Calculated properties

r2SCAN+U gives LaMnGeO₅ [P1̄] an elastic tensor component C45 of 6.6 GPa, an elastic tensor component C46 of -2.8 GPa and an elastic tensor component C56 of 0.1 GPa.
r2SCAN+rVV10 gives Cu₃ScTe₄ [P4̄3m] an absorption cross section per particle volume (C_abs/V) for a small sphere immersed in water, 400 to 700 nm of 5.8 μm²/μm³ and an absorption cross section per particle volume (C_abs/V) for a small sphere immersed in water, 700 to 1350 nm of 21 μm²/μm³.
r2SCAN predicts that VRh₆Pd [P4/mmm] (remark: metallic, and in good metals electrons carry most of the heat) has a Pugh's ratio B/G of 1.92, a longitudinal wave speed cL of 6.17 km/s, a transverse speed of sound of 3.43 km/s, an average elastic wave velocity vm of 3.82 km/s, a θD of 474 K and an amorphous limit of the lattice thermal conductivity of 1.3 W/m·K.
r2SCAN gives YRuGa₃ [Pm3̄m] (remark: metallic, and in good metals electrons carry most of the heat) a Pugh's ratio B/G of 1.84, a longitudinal wave speed cL of 5.23 km/s, a transverse speed of sound of 2.94 km/s, an average elastic wave velocity vm of 3.27 km/s, a θD of 376 K and an amorphous limit of the lattice thermal conductivity of 0.92 W/m·K.
PBE0 gives interstitial H next to C incorporated on the O sublattice in m-ZrO₂ (remark: C_O–H_i(+5) may not be converged) a transition level ε(+3/+5) measured from the VBM of 2.66 eV.
r2SCAN gives LaSeF [P-6m2] a principal EFG component Vzz at the La site of 11.8 ×10²¹ V/m², an electric field gradient asymmetry η at the lanthanum nucleus of 0.00, an abs(CQ) for La of 58.6 MHz, a highest zero-field quadrupole resonance frequency of the La nuclei of 12.6 MHz, a principal EFG component Vzz at the Se site of 3.26 ×10²¹ V/m² and an electric field gradient asymmetry η at the selenium nucleus of 0.00.
r2SCAN gives N incorporated on the O sublattice next to Mg incorporated on the Hf sublattice in monoclinic HfO₂ [P2₁/c] (remark: Mg_Hf–N_O(+3) has rearranged away from the named sites; the host may rearrange around N_O(+3)) a binding energy (isolated defects minus complex) for Mg_Hf⁰ + N_O⁺³ -> (Mg_Hf-N_O)⁺³ of 3.32 eV.
r2SCAN gives CuSbO₃F [P1̄] (for T = 300 K) a median mean free path of heat carriers of 47 nm, a thermal-conductivity-weighted median phonon group velocity of 3.0 km/s and a median lifetime of heat-carrying phonons of 13 ps.
r2SCAN gives Al₂(HPO₃)₃ [P6₃/m] a root-mean-square displacement of aluminum along the c axis at 298 K of 0.064 Å, a u_rms of Al perpendicular to c at 298 K of 0.094 Å, a root-mean-square displacement of hydrogen along the c axis at 298 K of 0.168 Å, a u_rms of H perpendicular to c at 298 K of 0.151 Å, a root-mean-square displacement of phosphorus along the c axis at 298 K of 0.071 Å and a u_rms of P perpendicular to c at 298 K of 0.082 Å.
r2SCAN predicts that CrRu₂MgZn [Pmmn] (under biaxial strain of +2.25% in the (100) plane) has a lattice constant a of 2.896 Å, a b lattice parameter of 16.55 Å, a unit-cell edge length c of 5.991 Å, a D_calc of 7.954 g/cm³, an average nearest-neighbour interatomic distance of 2.583 Å and a shortest Cr nearest-neighbour distance of 2.514 Å.
r2SCAN predicts that PbIn₂S₄ [Pnma] (for T = 300 K) has a phonon frequency at which cumulative κ_lat reaches 50% of the total of 41 1/cm and a phonon frequency at which cumulative κ_lat reaches 90% of the total of 146 1/cm.
r2SCAN predicts that the (3 1 0) surface plane of In₄Sn₃O₁₂ [P1] (terminated by InO₃ over In₃Sn₂O₆, from the bulk band edges) has a conduction band minimum below the vacuum level of 5.22 eV.
r2SCAN+rVV10 gives Sr₂Pt [C2/m] a Re(ε) at 633 nm of -2.9 and an imaginary part of the relative permittivity at 633 nm of 8.1.
r2SCAN+U gives ZnFe₂O₄ [P3m1] an average Bader charge of Zn of 1.35 e, an average Bader charge of Fe of 1.91 e and an average Bader charge of O of -1.29 e.
HSE06 predicts that Si on N's site in h-BN [P63/mmc] has an E_ZPL (electron capture, initial charge 0) of 2.59 eV, a reorganization energy for electron capture by the q = 0 defect of 0.65 eV, an Eem (radiative e⁻ capture, initial charge 0) of 1.94 eV and an emission linewidth at 300 K for electron capture by the 0 charge state of 0.61 eV.
r2SCAN+rVV10 predicts that C₂₄H₂₂O₄ [P1̄] has a Bader volume averaged over C sites of 9.9 Å³, a Bader volume averaged over H sites of 6.2 Å³ and a Bader volume averaged over O sites of 15.4 Å³.